Compound; Space group; Case; Functional; Remark; Result
triclinic GaZn3AgS5; #1; Pm on the Ag site, site 1a at 0 0 0; r²SCAN with HSE06 band edges; further charges may be stable; "number of unpaired electrons outside 4f shells in charge state +2 0.00; number of unpaired electrons outside 4f shells in charge state +1 1; number of unpaired electrons outside 4f shells in charge state 0 0.00"
cubic Zn3CdTe4; #215; Nd on the Cd site; r²SCAN+rVV10 with HSE06 band edges; -; "number of unpaired electrons outside 4f shells in charge state +1 0.00; number of unpaired electrons outside 4f shells in charge state 0 1; number of unpaired electrons outside 4f shells in charge state -1 0.00"
trigonal potassium tellurate(IV) (K2TeO3); #147; Nd on the Te site; r²SCAN with HSE06 band edges; further charges may be stable; "number of unpaired electrons outside 4f shells in charge state +1 0.00; number of unpaired electrons outside 4f shells in charge state 0 1; number of unpaired electrons outside 4f shells in charge state -1 0.00"